DFT results

When ZnTe with 10^18.2 arsenic dopant atoms per cubic centimetre, synthesized at 690 °C with the anion share set to 0.2 is calculated with HSE (33% exact exchange) with PBEsol spin-orbit shift, the EA − EV is 0.0481 eV.
When AlN–GaN alloy (1% GaN) doped with Mg to 10^15.8 cm⁻³, grown at 1250 °C, anion share 0.9 and a hydrogen partial pressure of 10^−2 bar, with a post-growth anneal at 800 °C is calculated with VASP (PBEsol with hybrid band edges) (remark: hydrogen from H2 or its compound with the anion, whichever gives it the lower chemical potential), the EA − EV is 1.21 eV.
When boron-doped silicon grown at 1200 °C with a dopant concentration of 10^20.41 cm⁻³ is calculated with HSE (25% exact exchange in Si, 33% in Ge), the EA − EV is 0.0283 eV.
We ran HSE (33% exact exchange) with charged-cell correction on ZnO grown in a hydrogen ambient (10^0 bar, 1300 °C, anion share 1) with Li at a doping level of 10^20.4 cm⁻³ and given a post-growth anneal at 800 °C (remark: hydrogen from H2 or its compound with the anion, whichever gives it the lower chemical potential) and found that its EA − EV is 0.499 eV.
We ran HSE (33% exact exchange) on cubic GaN doped with magnesium to a concentration of 10^15.2 cm⁻³ and annealed at 800 °C after growth at 800 °C, anion share 1 and a hydrogen pressure of 10^−1 bar (remark: hydrogen from H2 or its compound with the anion, whichever gives it the lower chemical potential) and found that its EA − EV is 0.351 eV.
We ran HSE (33% exact exchange) with PBEsol spin-orbit shift on GaAs with 10^19.85 beryllium dopant atoms per cubic centimetre, synthesized at 850 °C with the anion share set to 0.5 and found that its EA − EV is 0.0205 eV.
When a sample of GaN with 10^15.7 Be and 10^19 In dopant atoms per cubic centimeter that was grown at 900 °C (anion share 1, hydrogen pressure 10^0 bar) before annealing at 600 °C is calculated with VASP (PBEsol with hybrid band edges) (remark: hydrogen from H2 or its compound with the anion, whichever gives it the lower chemical potential), the EA − EV is 0.406 eV.
We ran HSE06 with charged-cell correction on MoS2–WS2 alloy (30% WS2) doped with Nb to 10^20.7 cm⁻³, grown at 1100 °C, anion share 0.75 and a hydrogen partial pressure of 10^−4 bar, with a post-growth anneal at 675 °C (remark: hydrogen from H2 or its compound with the anion, whichever gives it the lower chemical potential) and found that its EA − EV is 0.170 eV.
We ran our DFT code (r2SCAN) on 4H-SiC, doped with 10^16.7 cm⁻³ Mg, grown at 1800 °C with anion share 1 and 10^−1 bar of hydrogen (remark: hydrogen from H2 or its compound with the anion, whichever gives it the lower chemical potential) and found that its EA − EV is 0.268 eV and its supersaturation in energy terms is -0.105 eV.
When InSe with 10^17.45 cadmium dopant atoms per cubic centimetre, synthesized at 650 °C with the anion share set to 0.8 is calculated with HSE06 defect energies with PBEsol spin-orbit shift, the EA − EV is 0.137 eV.
When magnesium-doped 4H-SiC with a doping concentration of 10^17 cm⁻³, grown at 2200 °C and anion share 0.3 is calculated with our DFT code (r2SCAN), the EA − EV is 0.268 eV and the supersaturation in energy terms is 0.0791 eV.